Crystal; Space group; Functional; Remark; Result
Ge1 Mn1 N3 Zr1; P-1, No. 2; DFT-r2SCAN; -; unit cell volume (Z = 2) 151.2 Å³
Mg1 S2 Se1 Zn2; Imm2, No. 44; PET-MAD-S 1.6 (machine-learned potential); -; "unit cell volume 259.4 Å³; number of atoms in the cell 12; volume per atom 21.62 Å³"
Ag1 Al8 Ir2 Ni1; C222, No. 21; MACE-MPA-0 (machine-learned potential); -; "cell volume 377.8 Å³; number of formula units Z 2"
In2 Sb2 Yb1; P-3m1, No. 164; rVV10; doubtful: it relaxed to a cell whose proportions differ from the given one's by over 8%; "unit-cell volume (Z = 1) 164.1 Å³; volume per atom 32.82 Å³"
Pt1 Rh1; R-3m, No. 166; DFT-PBE; -; volume of the conventional unit cell (hexagonal axes, 6 atoms) 89.09 Å³
As1 Na1 Rb2; P63/mmc, No. 194; DFT-HSE06; -; unit-cell volume (Z = 2) 291.1 Å³
Bi1 Ga1 Zn1; F-43m, No. 216; DFT-r2SCAN; -; "cell volume V 289.0 Å³; number of atoms in the cell 12; volume per atom 24.09 Å³"
Ru1 S3 Ti1; R-3, No. 148; r2SCAN+rVV10; -; cell volume (hexagonal axes, Z = 6) 505.2 Å³
O6 Pr2 Te1; P212121, No. 19; DFT-r2SCAN; -; volume of the unit cell (Z = 4) 531.7 Å³
KNbTe2; P63/mmc; DFT-PBEsol; -; unit cell volume (8 atoms) 217.6 Å³
Ge1 Mo1 Si1 W1; Pmm2, No. 25; DFT (LDA); -; "unit cell volume 59.36 Å³; number of formula units Z 1"
zinc-blende MgTe; -; PET-OMAD-S (machine-learned potential); -; "volume of the unit cell 266.8 Å³; number of formula units Z 4"
Cs1 F6 Li1 Zr1; P312, No. 149; DFT-HSE06; -; unit cell volume (Z = 1) 171.9 Å³
Ba2 La1 Na1 O12 Ti4; P4/mmm, No. 123; DFT-PBE; -; unit-cell volume (Z = 1) 248.7 Å³
dolomite-type SrMg(CO3)2; -; DFT-r2SCAN; -; "conventional cell volume (hexagonal axes) 343.8 Å³; number of formula units Z 3"
chalcopyrite AgGaTe2; -; PET-MAD-S 1.6 (machine-learned potential); -; "cell volume 492.4 Å³; number of formula units Z 4"
Na3HgF6; R3; DFT-HSE06; -; "conventional cell volume (hexagonal axes) 440.3 Å³; number of atoms in the cell 30"
Cu2GaAlO4; Pc; DFT-PBEsol; -; "unit-cell volume 180.7 Å³; number of atoms in the cell 16; volume per atom 11.29 Å³"
SrCrF4; I4/mcm; r2SCAN+U; -; cell volume (24 atoms) 351.8 Å³
Fe4 Mn1 Zr1; F-43m, No. 216; DFT-r2SCAN; -; "volume of the unit cell 331.0 Å³; number of formula units Z 4"
K2NaLiZn2Se4; C222; DFT-r2SCAN; -; volume of the conventional unit cell (20 atoms) 490.7 Å³
Si7 Sn1; Amm2, No. 38; DFT-r2SCAN; -; "conventional cell volume 347.7 Å³; number of formula units Z 2"
Br1 Cu1 I1 Li1; P3m1, No. 156; PET-MAD-S 1.6 (machine-learned potential); -; volume of the conventional unit cell (Z = 1) 106.3 Å³
Al1 Rh2 Ta1; P4/mmm, No. 123; PET-MAD-S 1.6 (machine-learned potential); -; "unit cell volume 58.05 Å³; number of atoms in the cell 4"
Al3 B1 Ga2 N6; Cm, No. 8; SevenNet-0 (machine-learned potential); -; "volume of the conventional unit cell 242.9 Å³; number of formula units Z 2"
La6Bi3Te2Se; C2/m; r2SCAN+rVV10; -; "volume of the conventional unit cell 818.2 Å³; number of formula units Z 2; volume per atom 34.09 Å³"
ordered Zr0.5Ti0.5Ge0.5Si1.5; C2, No. 5; DFT-PBE; -; volume of the conventional unit cell (12 atoms) 191.4 Å³
Au1 Ru1 V1 Zn1; F-43m, No. 216; BLYP; -; "unit cell volume (16 atoms) 249.2 Å³; volume per atom 15.58 Å³"
Ta5WC6; Cmmm; PET-OMAD-S (machine-learned potential); -; "unit cell volume 259.9 Å³; number of formula units Z 2; volume per atom 10.83 Å³"
Ag1 Pd3 Ta2; Pm, No. 6; DFT-r2SCAN; -; unit cell volume (6 atoms) 95.60 Å³
PbTiO2; C2/m; r2SCAN+U+rVV10; -; "unit cell volume 2619 Å³; number of formula units Z 40"
antifluorite Rb2O; -; LAK; -; "conventional cell volume 309.5 Å³; number of atoms in the cell 12"